First-principles data

Q: What does DFT (PBEsol) give for InAlTe3 (space group Cc) (remark: doubtful)?
A: The static dielectric constant is 14.5.

Q: What does r²SCAN shifted to the HSE06 gap give for K2SrCr2O8 (space group R-3m)?
A: The refractive index at 589 nm (across c) is 2.01 and the refractive index at 589 nm (along c) is 2.00.